{"compound": "Al3PtSc2", "space_group": "R-3m", "method": "DFT-r2SCAN", "unscreened plasma energy of free electrons [eV]": 4.36, "least unscreened plasma energy over polarisations [eV]": 4.12, "lowest plasmon [eV]": 16.35, "plasmonic quality −ε1/ε2 at 633 nm": 0.37, "sunlight absorbed by an opaque piece [%]": 39, "daylight through a 10 nm film [%]": 30}
{"compound": "Al2CoTi", "space_group": "P4/mmm", "method": "DFT-r2SCAN", "unscreened plasma energy of free electrons [eV]": 3.41, "lowest plasmon [eV]": 17.87, "sunlight absorbed by an opaque piece [%]": 46, "daylight through a 10 nm film [%]": 29, "mean interband ε2 from 800 to 2500 nm": 33}
{"compound": "AlPt5Hf", "space_group": "P4/mmm", "method": "DFT-r2SCAN", "unscreened plasma energy of free electrons [eV]": 4.40, "least unscreened plasma energy over polarisations [eV]": 3.16, "lowest plasmon [eV]": 21.78, "sunlight absorbed by an opaque piece [%]": 44, "daylight through a 10 nm film [%]": 11, "width of hyperbolic range [eV]": 0.00}
{"compound": "Ta4C2PS", "space_group": "P-6m2", "method": "DFT-r2SCAN", "unscreened plasma energy of free electrons [eV]": 5.03, "least unscreened plasma energy over polarisations [eV]": 3.48, "lowest plasmon [eV]": 22.93, "plasmonic quality −ε1/ε2 at 633 nm": 0.45, "sunlight absorbed by an opaque piece [%]": 38, "daylight through a 10 nm film [%]": 30}
{"compound": "Hf2NbSn", "space_group": "P4/mmm", "method": "DFT-r2SCAN", "unscreened plasma energy of free electrons [eV]": 4.21, "lowest plasmon [eV]": 17.37, "sunlight absorbed by an opaque piece [%]": 43, "daylight through a 10 nm film [%]": 21, "width of hyperbolic range [eV]": 0.00, "mean interband ε2 from 800 to 2500 nm": 33}
{"compound": "CuPtBa2", "space_group": "P21/m", "method": "DFT-r2SCAN", "unscreened plasma energy of free electrons [eV]": 3.23, "least unscreened plasma energy over polarisations [eV]": 2.68, "lowest plasmon [eV]": 6.38, "plasmonic quality −ε1/ε2 at 633 nm": 0.08, "sunlight absorbed by an opaque piece [%]": 53, "daylight through a 10 nm film [%]": 42}
{"compound": "AgAl7", "space_group": "Fmmm", "method": "DFT-r2SCAN", "unscreened plasma energy of free electrons [eV]": 9.36, "least unscreened plasma energy over polarisations [eV]": 8.87, "lowest plasmon [eV]": 15.67, "plasmonic quality −ε1/ε2 at 633 nm": 1.1, "sunlight absorbed by an opaque piece [%]": 13, "daylight through a 10 nm film [%]": 9}
{"compound": "Ir2Ba3Si4", "space_group": "C2/m", "method": "DFT-r2SCAN", "unscreened plasma energy of free electrons [eV]": 2.69, "least unscreened plasma energy over polarisations [eV]": 1.68, "lowest plasmon [eV]": 12.30, "sunlight absorbed by an opaque piece [%]": 54, "daylight through a 10 nm film [%]": 50, "width of hyperbolic range [eV]": 0.00}
{"compound": "Sc3AgGa5", "space_group": "P-62m", "method": "DFT-r2SCAN", "unscreened plasma energy of free electrons [eV]": 3.08, "least unscreened plasma energy over polarisations [eV]": 2.96, "lowest plasmon [eV]": 14.41, "sunlight absorbed by an opaque piece [%]": 45, "daylight through a 10 nm film [%]": 17, "width of hyperbolic range [eV]": 0.00}
{"compound": "Sc2RhPt5", "space_group": "Pbam", "method": "DFT-r2SCAN", "unscreened plasma energy of free electrons [eV]": 4.75, "least unscreened plasma energy over polarisations [eV]": 4.54, "lowest plasmon [eV]": 11.61, "sunlight absorbed by an opaque piece [%]": 41, "daylight through a 10 nm film [%]": 14, "width of hyperbolic range [eV]": 0.00}
{"compound": "Sc3Hf4TiN8", "space_group": "R-3m", "method": "DFT-r2SCAN", "unscreened plasma energy of free electrons [eV]": 5.91, "least unscreened plasma energy over polarisations [eV]": 5.70, "lowest plasmon [eV]": 2.62, "width of clear window above plasmon [eV]": 0.08, "plasmonic quality −ε1/ε2 at 633 nm": 4.3, "sunlight absorbed by an opaque piece [%]": 26}
{"compound": "CaPt2In7", "space_group": "I4/mmm", "method": "DFT-r2SCAN", "unscreened plasma energy of free electrons [eV]": 5.52, "least unscreened plasma energy over polarisations [eV]": 4.87, "lowest plasmon [eV]": 12.08, "plasmonic quality −ε1/ε2 at 633 nm": 0.65, "sunlight absorbed by an opaque piece [%]": 30, "daylight through a 10 nm film [%]": 22}